Computed values

Within full matrix elements in PBEsol, on HSE06's bands, Ga2AlP3 [P63mc] (carriers: holes) is found to have a hole mobility from full matrix elements of 170 cm²/(V s).
cubic BePo [F-43m] was studied in full matrix elements in PBEsol, on HSE06's bands, where its hole mobility from full matrix elements equals 1300 cm²/(V s).